First-principles data

B₂AsP (space group No. 115), superlattice, 3/3 stacking / LDA / average electron effective mass 0.33 m₀
MgBeSi2As4 (space group I-4) / r²SCAN / average electron effective mass 0.40 m₀
BaMgPtO₃ (space group No. 12) / r2SCAN+rVV10 (remark: doubtful) / average electron effective mass 0.47 m₀
CsSbTe₂ (space group No. 160), +1.2% shear deformation between [0001] and [11-20] / GGA-PBEsol / average electron effective mass 0.14 m₀
Cs₄ThMo₄O₁₆ (space group No. 13) / r²SCAN / average electron effective mass 11.00 m₀
Rb₂NpF₇ (space group No. 15) / r²SCAN / average electron effective mass 25.00 m₀
AgCu₂VSe₄ (space group No. 111) / r²SCAN / average electron effective mass 3.00 m₀
Ca₂VO₄Cl (space group No. 57) / r²SCAN / average electron effective mass 7.10 m₀
Sr₂CuO₂IBr (space group No. 107) / r2SCAN+rVV10 / average electron effective mass 1.10 m₀
Rb3PbCl5 (space group Pnma) / r2SCAN+rVV10 / average electron effective mass 2.90 m₀
CsPmGeBr6 (space group P312) / r2SCAN+rVV10 / average electron effective mass 1.90 m₀
Li₂TlNbS₄ (space group No. 121) / r²SCAN / average electron effective mass 1.70 m₀
Al2TeSeAt2 (space group P-1) / TASK (remark: doubtful) / average electron effective mass 0.42 m₀
Li₆SeO₆ (space group No. 148) / r²SCAN / average electron effective mass 0.70 m₀
C₁₃H₁₈N₂O (space group No. 4) / r2SCAN+rVV10 / average electron effective mass 9.60 m₀
NiPt₃O₈ (space group No. 166) / r2SCAN+rVV10 / average electron effective mass 3.10 m₀
CH₈CuN₂O₅P₂ (space group No. 15) / r2SCAN+rVV10 / average electron effective mass 22.00 m₀
Rb₂Ni₃S₄ (space group No. 194) / r²SCAN / average electron effective mass 1.30 m₀
Cs₂Cr₂O₇ (space group No. 15) / r²SCAN / average electron effective mass 18.00 m₀
Cs₆HBr₂Cl₃ (space group No. 12) / r2SCAN+rVV10 / average electron effective mass 0.82 m₀
BaCdOTe (space group No. 186) / GGA-PBEsol / average electron effective mass 0.18 m₀
Cs₃Sr₂NpSe₆ (space group No. 12) / r2SCAN+rVV10 / average electron effective mass 3.90 m₀
TlMnAsI₆ (space group No. 149) / r2SCAN+U+rVV10 / average electron effective mass 0.73 m₀
Ca6Si2SO (space group C2/m) / mBJ / average electron effective mass 0.34 m₀
Li₄Sr₄AsP₃ (space group No. 6) / mTASK / average electron effective mass 0.54 m₀
AgCr₂O₆ (space group No. 2) / r2SCAN+U / average electron effective mass 5.10 m₀
AgIrS₂ (space group No. 164) / HISS / average electron effective mass 0.31 m₀
SrMg₂I₆ (space group No. 12) / r2SCAN+D3(BJ) / average electron effective mass 0.47 m₀
RbCsMgBr₄ (space group No. 107) / GGA-PBEsol / average electron effective mass 0.34 m₀
SrAg2SiSSe3 (space group P1) / OFR2 / average electron effective mass 0.23 m₀
Cs₃TlF₆ (space group No. 139) / r²SCAN / average electron effective mass 0.69 m₀
Ho₃(SeO₃)₄F (space group No. 186) / r²SCAN / average electron effective mass 9.60 m₀